DFT results

| Formula | Symmetry | Functional | Remark | Net moment [μB/formula unit] |
|---|---|---|---|---|
| tetragonal TiFeN | P4/nmm | r²SCAN | other calculations of this phase find no net moment | 2.59 |
| tetragonal Fe4CoSb4 | I4/m | SOGGA | - | 10.30 |
| orthorhombic V5As2Se4 | Pnnm | r2SCAN+rVV10 | - | 0.00 |
| orthorhombic AgTaTeO6 | Imma | r²SCAN | - | 0.00 |
| Ba3CoNb2O9 | P-3m1 | GAM | other calculations of this phase find no net moment | 3.0 |
| trigonal GST147 | - | r2SCAN+rVV10 | - | 0.00 |
| tetragonal Co4Ge5 | P-4c2 | r²SCAN | - | 0.01 |
| tetragonal TiAgAuGa | P4/nmm | GGA-PBEsol | another spin order may be lower | 0.85 |
| trigonal BaTiTeO6 | P-31c | r²SCAN | - | 0.00 |
| trigonal YCrTeO6 | P-31c | r²SCAN | - | 0.00 |
| triclinic V2O3 (divanadium trioxide) | P-1 | r2SCAN+U | - | 0.00 |
| tetragonal VNi8 | I4/mmm | r²SCAN | - | 2.88 |
| rhombohedral ZrFe3CoP2 | R3m | r²SCAN | - | 0.00 |
| orthorhombic Mn2SnBi | Pnma | r²SCAN | - | 7.2 |
| triclinic MgZrV2O6 | P1 | r2SCAN+U | - | 0.00 |
| tetragonal BaMg9Rh2 | I4_1/amd | r²SCAN | - | 0.00 |
| hexagonal Li11N4H | P6_3mc | r²SCAN | - | 0.00 |
| tavorite-type iron(III) hydroxide sulfate | - | r²SCAN | - | 0.00 |
| rhombohedral Sc3WRe5 | R-3m | GGA-PBEsol | - | 0.00 |
| ReCl6 | P-31m | PBEsol+SOC | another spin order may be lower | 0.67 |
| monoclinic Rb3ScCr2S6 | C2/m | r²SCAN | - | 6.0 |
| LaSc(BO3)2 | P21 | r²SCAN | - | 0.00 |
| orthorhombic CuNbMo2S6 | Pnma | r2SCAN+rVV10 | - | 0.00 |
| rhombohedral La2TeI2 | R-3m | rev-vdW-DF2 | - | 0.00 |